Simulation summary

HSEsol run on stannite copper cobalt germanium sulfide finished: conventional cell volume = 287.8 Å³, number of atoms in the cell = 16, volume per atom = 17.99 Å³
DFT-PBEsol run on Hf5CuSn3 (P63/mcm) finished: conventional cell volume = 358.4 Å³, number of atoms in the cell = 18
DFT-r2SCAN run on LiSbSi2O6 (Cc) finished: conventional cell volume (40 atoms) = 603.6 Å³
r²SCAN+rVV10 run on K2CaI2Br2 (Immm) finished: conventional cell volume (14 atoms) = 507.8 Å³
DFT-PBEsol run on Al3In3P2As3Sb (Pmm2) finished: conventional cell volume (Z = 1) = 304.8 Å³, volume per atom = 25.40 Å³
PET-MAD-S 1.6 (machine-learned potential) run on La4Pd4ZnSn3 (Pm) finished: conventional cell volume (Z = 1) = 287.2 Å³, volume per atom = 23.93 Å³
HISS run on CrOs3 (Pmmn) finished: conventional cell volume = 104.3 Å³, number of atoms in the cell = 8, volume per atom = 13.03 Å³
DFT-r2SCAN run on rock-salt potassium bromide finished: conventional cell volume (8 atoms) = 288.0 Å³
DFT-PBEsol run on Sc6ZrTi (Pmm2) finished: conventional cell volume = 179.0 Å³, number of formula units Z = 1
DFT-r2SCAN run on TaVIr2 (I-4m2) finished: conventional cell volume = 118.7 Å³, number of atoms in the cell = 8, volume per atom = 14.83 Å³
vdW-DF3-opt2 run on K2LiGaF6 (Fm-3m) finished: conventional cell volume = 503.6 Å³, number of atoms in the cell = 40, volume per atom = 12.59 Å³
DFT-PBEsol run on Rb3KCu2P2 (Pm) finished: conventional cell volume = 221.1 Å³, number of atoms in the cell = 8, volume per atom = 27.64 Å³